In1 O5 Ru1 Sr1 in Pna21 by r²SCAN → calculated minimum direct energy gap 1.29 eV
amorphous Si0.67Ca0.19Al0.14O0.63N0.74 by r2SCAN+rVV10 (remark: a learned potential made the glass) → density 2.933 g/cm^3, E 151.920 GPa, mean coordination of the cations 4.437, average bond distance 1.919 Å, E_form -2.034 eV per atom
Ag1 Cs1 K1 Sb1 in P21/m by r2SCAN+rVV10 shifted to the HSE06 gap → calculated energy difference ΔE (absorption onset minus band gap) 0.53 eV, absorption threshold for vertical transitions at α = 10 μm⁻¹ 2.43 eV, maximum theoretical PV efficiency for a 0.5-micrometer-thick absorber (direct absorption only) 19.1 %
I4/mmm ZrAl3(001) on Im-3m W(100) by r2SCAN+rVV10 → ideal work of separation 4.56 J m⁻², shortest nearest-neighbor distance across the interface 2.49 Å, work function difference (ZrAl3 minus W) -0.242 eV